First-principles data

Task: estimate the r2SCAN meta-GGA result for Y2ZrNbN4 (P2/m, #10).
Answer: Im ε_inter at ħω = 3 eV 3.0 and Im ε_inter at ħω = 5 eV 4.0